Simulation summary

formula & space group & theory & calculated bandgap energy [eV] \\
\hline
Tl2Au2P2Se6 & C2/m & r2SCAN+rVV10 & 1.1 \\
rhombohedral BaIr$_{2}$Ni & No. 166 & HSE & 0.0 \\